Simulation summary

With LDA, we obtain for CoCu2 (#225) (remark: another spin order may be lower) a magnetic moment per formula unit of 1.36 μB.